We ran r2SCAN+U on Cs2MnF6 (Fm-3m) and found that its constant-volume heat capacity (Cv, 50 K) is 72.9 J/(mol K), its constant-volume heat capacity (Cv, 100 K) is 115.2 J/(mol K), its constant-volume heat capacity (Cv, 200 K) is 165.6 J/(mol K), its constant-volume heat capacity (Cv, 298 K) is 189.9 J/(mol K), its constant-volume heat capacity (Cv, 600 K) is 214.2 J/(mol K) and its constant-volume heat capacity (Cv, 1000 K) is 220.5 J/(mol K).
When cubic Sr<sub>2</sub>MnTiO<sub>6</sub> (Fm-3m) is calculated with r2SCAN+U, the constant-volume heat capacity (Cv, 50 K) is 27 J/(mol K), the constant-volume heat capacity (Cv, 100 K) is 82 J/(mol K), the constant-volume heat capacity (Cv, 200 K) is 159 J/(mol K), the constant-volume heat capacity (Cv, 298 K) is 196 J/(mol K), the constant-volume heat capacity (Cv, 600 K) is 233 J/(mol K) and the constant-volume heat capacity (Cv, 1000 K) is 243 J/(mol K).
When monoclinic La<sub>2</sub>SiO<sub>4</sub>(CN<sub>2</sub>) (P2<sub>1</sub>/c) is calculated with r²SCAN, the constant-volume heat capacity (Cv, 50 K) is 33 J/(mol K), the constant-volume heat capacity (Cv, 100 K) is 83 J/(mol K), the constant-volume heat capacity (Cv, 200 K) is 142 J/(mol K), the constant-volume heat capacity (Cv, 298 K) is 174 J/(mol K), the constant-volume heat capacity (Cv, 600 K) is 217 J/(mol K) and the constant-volume heat capacity (Cv, 1000 K) is 235 J/(mol K).
When kukharenkoite-(La) (Ba<sub>2</sub>La(CO<sub>3</sub>)<sub>3</sub>F) is calculated with r²SCAN, the constant-volume heat capacity (Cv, 50 K) is 67 J/(mol K), the constant-volume heat capacity (Cv, 100 K) is 155 J/(mol K), the constant-volume heat capacity (Cv, 200 K) is 229 J/(mol K), the constant-volume heat capacity (Cv, 298 K) is 267 J/(mol K), the constant-volume heat capacity (Cv, 600 K) is 338 J/(mol K) and the constant-volume heat capacity (Cv, 1000 K) is 371 J/(mol K).
We ran r²SCAN on tetragonal SrCa<sub>2</sub>SbN (P4/mmm) and found that its constant-volume heat capacity (Cv, 50 K) is 39.0 J/(mol K), its constant-volume heat capacity (Cv, 100 K) is 76.5 J/(mol K), its constant-volume heat capacity (Cv, 200 K) is 105.5 J/(mol K), its constant-volume heat capacity (Cv, 298 K) is 115.0 J/(mol K), its constant-volume heat capacity (Cv, 600 K) is 122.0 J/(mol K) and its constant-volume heat capacity (Cv, 1000 K) is 124.0 J/(mol K).
When tetragonal MnFe<sub>2</sub>Co<sub>3</sub> (P4/mmm) is calculated with r²SCAN, the constant-volume heat capacity (Cv, 50 K) is 13.2 J/(mol K), the constant-volume heat capacity (Cv, 100 K) is 64.2 J/(mol K), the constant-volume heat capacity (Cv, 200 K) is 117.6 J/(mol K), the constant-volume heat capacity (Cv, 298 K) is 133.8 J/(mol K), the constant-volume heat capacity (Cv, 600 K) is 145.8 J/(mol K) and the constant-volume heat capacity (Cv, 1000 K) is 148.2 J/(mol K).
We ran r²SCAN on monoclinic Cu<sub>2</sub>CdGeSe<sub>3</sub>S (Cm) and found that its constant-volume heat capacity (Cv, 50 K) is 71.2 J/(mol K), its constant-volume heat capacity (Cv, 100 K) is 132.0 J/(mol K), its constant-volume heat capacity (Cv, 200 K) is 176.0 J/(mol K), its constant-volume heat capacity (Cv, 298 K) is 188.0 J/(mol K), its constant-volume heat capacity (Cv, 600 K) is 196.8 J/(mol K) and its constant-volume heat capacity (Cv, 1000 K) is 198.4 J/(mol K).
We ran r2SCAN+U on Ba2HfMoO6 (I4/mmm) and found that its constant-volume heat capacity (Cv, 50 K) is 43 J/(mol K), its constant-volume heat capacity (Cv, 100 K) is 104 J/(mol K), its constant-volume heat capacity (Cv, 200 K) is 174 J/(mol K), its constant-volume heat capacity (Cv, 298 K) is 205 J/(mol K), its constant-volume heat capacity (Cv, 600 K) is 236 J/(mol K) and its constant-volume heat capacity (Cv, 1000 K) is 244 J/(mol K).
When rhombohedral AuSiP (R3m) is calculated with r²SCAN, the constant-volume heat capacity (Cv, 50 K) is 22.2 J/(mol K), the constant-volume heat capacity (Cv, 100 K) is 35.1 J/(mol K), the constant-volume heat capacity (Cv, 200 K) is 54.0 J/(mol K), the constant-volume heat capacity (Cv, 298 K) is 63.3 J/(mol K), the constant-volume heat capacity (Cv, 600 K) is 71.4 J/(mol K) and the constant-volume heat capacity (Cv, 1000 K) is 73.5 J/(mol K).
When Zn2CoTeO6 (C2/c) is calculated with r2SCAN+U, the constant-volume heat capacity (Cv, 50 K) is 28 J/(mol K), the constant-volume heat capacity (Cv, 100 K) is 77 J/(mol K), the constant-volume heat capacity (Cv, 200 K) is 149 J/(mol K), the constant-volume heat capacity (Cv, 298 K) is 189 J/(mol K), the constant-volume heat capacity (Cv, 600 K) is 231 J/(mol K) and the constant-volume heat capacity (Cv, 1000 K) is 242 J/(mol K).
We ran r2SCAN+rVV10 on monoclinic MnAsSe<sub>4</sub> (C2/m) and found that its constant-volume heat capacity (Cv, 50 K) is 46.2 J/(mol K), its constant-volume heat capacity (Cv, 100 K) is 99.6 J/(mol K), its constant-volume heat capacity (Cv, 200 K) is 133.2 J/(mol K), its constant-volume heat capacity (Cv, 298 K) is 142.2 J/(mol K), its constant-volume heat capacity (Cv, 600 K) is 147.6 J/(mol K) and its constant-volume heat capacity (Cv, 1000 K) is 148.8 J/(mol K).
We ran r²SCAN on orthorhombic ZrRhP (Pnma) and found that its constant-volume heat capacity (Cv, 50 K) is 12.9 J/(mol K), its constant-volume heat capacity (Cv, 100 K) is 37.5 J/(mol K), its constant-volume heat capacity (Cv, 200 K) is 60.3 J/(mol K), its constant-volume heat capacity (Cv, 298 K) is 67.5 J/(mol K), its constant-volume heat capacity (Cv, 600 K) is 72.9 J/(mol K) and its constant-volume heat capacity (Cv, 1000 K) is 74.1 J/(mol K).
When monoclinic BaYInO<sub>4</sub> (P2<sub>1</sub>/c) is calculated with r²SCAN, the constant-volume heat capacity (Cv, 50 K) is 31.5 J/(mol K), the constant-volume heat capacity (Cv, 100 K) is 74.9 J/(mol K), the constant-volume heat capacity (Cv, 200 K) is 125.3 J/(mol K), the constant-volume heat capacity (Cv, 298 K) is 147.0 J/(mol K), the constant-volume heat capacity (Cv, 600 K) is 166.6 J/(mol K) and the constant-volume heat capacity (Cv, 1000 K) is 171.5 J/(mol K).
We ran r2SCAN+rVV10 on Ag3TaTe2Se2 (Cmm2) and found that its constant-volume heat capacity (Cv, 50 K) is 91.2 J/(mol K), its constant-volume heat capacity (Cv, 100 K) is 150.4 J/(mol K), its constant-volume heat capacity (Cv, 200 K) is 184.0 J/(mol K), its constant-volume heat capacity (Cv, 298 K) is 192.0 J/(mol K), its constant-volume heat capacity (Cv, 600 K) is 197.6 J/(mol K) and its constant-volume heat capacity (Cv, 1000 K) is 199.2 J/(mol K).
When monoclinic InGa<sub>2</sub>AlO<sub>6</sub> (C2/c) is calculated with r²SCAN, the constant-volume heat capacity (Cv, 50 K) is 20 J/(mol K), the constant-volume heat capacity (Cv, 100 K) is 64 J/(mol K), the constant-volume heat capacity (Cv, 200 K) is 137 J/(mol K), the constant-volume heat capacity (Cv, 298 K) is 181 J/(mol K), the constant-volume heat capacity (Cv, 600 K) is 228 J/(mol K) and the constant-volume heat capacity (Cv, 1000 K) is 241 J/(mol K).
When CuAlZrS4 (Imma) is calculated with r²SCAN, the constant-volume heat capacity (Cv, 50 K) is 35.0 J/(mol K), the constant-volume heat capacity (Cv, 100 K) is 86.1 J/(mol K), the constant-volume heat capacity (Cv, 200 K) is 138.6 J/(mol K), the constant-volume heat capacity (Cv, 298 K) is 156.8 J/(mol K), the constant-volume heat capacity (Cv, 600 K) is 170.1 J/(mol K) and the constant-volume heat capacity (Cv, 1000 K) is 172.9 J/(mol K).